Simulation summary

DFT (r2SCAN) gives V$_6$PdSn (space group Pm-3, No. 200) a net spin moment of 0.00 μB/atom.

AM05 predicts that a (11-20)-oriented surface of FeCoPt (space group P-6m2, No. 187) (d$_{slab}$ = 4.1 Å) has a net spin moment of 1.76 μB/atom.

DFT (r2SCAN) predicts that U4RhGa12 (space group Im-3m) has a net spin moment of 0.00 μB/atom.

DFT (PBEsol) gives a (101)-oriented film of CoAu$_5$ (roughly 11 Å in thickness, a {331} face of the cubic parent, outermost gold substituted with zinc) a net spin moment of 0.29 μB/atom.